triclinic C15H14O2S (P-1) | r2SCAN+rVV10 | mean C Bader volume: 10.2 Å³ | mean H Bader volume: 6.3 Å³ | mean O Bader volume: 15.1 Å³ | mean S Bader volume: 25.2 Å³
orthorhombic Rh3Ti2Ge (Cmmm) | DFT (r2SCAN) | mean Ti Bader volume: 9.2 Å³ | mean Rh Bader volume: 17.9 Å³ | mean Ge Bader volume: 14.4 Å³
MgHfZn2 (P4/mmm) | DFT (r2SCAN) | mean Mg Bader volume: 6.3 Å³ | mean Hf Bader volume: 16.8 Å³ | mean Zn Bader volume: 23.2 Å³
LiLaTiO4 (P4/nmm) | DFT (r2SCAN) | mean Li Bader volume: 3.2 Å³ | mean La Bader volume: 17.4 Å³ | mean Ti Bader volume: 7.2 Å³ | mean O Bader volume: 14.5 Å³
triclinic C5H6N2O2S (P-1) | r2SCAN+rVV10 | mean C Bader volume: 7.3 Å³ | mean H Bader volume: 5.2 Å³ | mean O Bader volume: 17.2 Å³ | mean N Bader volume: 12.7 Å³ | mean S Bader volume: 31.0 Å³
monoclinic Co2Zr4AsP (Pm) | DFT (r2SCAN) | mean Zr Bader volume: 14.7 Å³ | mean Co Bader volume: 18.1 Å³ | mean As Bader volume: 22.1 Å³ | mean P Bader volume: 20.6 Å³
ZnSn4 (I4/mmm) | DFT (r2SCAN) | mean Zn Bader volume: 16.8 Å³ | mean Sn Bader volume: 28.9 Å³
tetragonal ordered Hf0.2Zr0.8C (I4/mmm) | DFT (r2SCAN) | mean Hf Bader volume: 11.4 Å³ | mean Zr Bader volume: 11.4 Å³ | mean C Bader volume: 14.5 Å³
monoclinic Sn2ScNaCl8 (P2/m) | r2SCAN+rVV10 | mean Na Bader volume: 9.4 Å³ | mean Sc Bader volume: 9.7 Å³ | mean Sn Bader volume: 22.2 Å³ | mean Cl Bader volume: 32.6 Å³
tetragonal Rh6CrTi (P4/mmm) | DFT (r2SCAN) | mean Ti Bader volume: 8.8 Å³ | mean Cr Bader volume: 9.6 Å³ | mean Rh Bader volume: 15.3 Å³
orthorhombic CoMoB3 (Cmcm) | DFT (r2SCAN) | mean Mo Bader volume: 11.1 Å³ | mean Co Bader volume: 9.2 Å³ | mean B Bader volume: 7.1 Å³
monoclinic PtRh8Cr2 (C2/m) | DFT (r2SCAN) | mean Cr Bader volume: 9.8 Å³ | mean Rh Bader volume: 14.5 Å³ | mean Pt Bader volume: 16.0 Å³